{"formula": "Sr2Pt4AuAs3", "sg": "P-4m2", "xc": "r²SCAN", "cell volume per atom [Å³ per atom]": 20.4}